r²SCAN with spin–orbit coupling run on Co₂GeSc₂ (Immm) finished: orbital moment μ_L of Co for b-axis magnetisation = 0.053 Bohr magnetons
r²SCAN+rVV10 run on Ba₂PtZn (R3m) (remark: metallic, and in good metals electrons carry most of the heat) finished: bulk/shear modulus ratio = 2.85, longitudinal sound velocity = 2.25 km/s, transverse speed of sound = 1.10 km/s, v_m = 1.23 km/s, Debye temperature = 111 K, theoretical minimum κ_L = 0.22 W m⁻¹ K⁻¹
HSE06 hybrid DFT run on HfO₄Zr (Pc), Si–Ga complex (Si_Hf–Ga_Hf), modeled as an ordered alloy finished: (0/-) defect level above the top of the valence band = 1.14 eV, (0/-) defect level below the bottom of the conduction band = 4.45 eV
r2SCAN meta-GGA run on Cd₂Cs₃RbSn₂ (Pm) finished: average volume per atom = 45.7 Å³/atom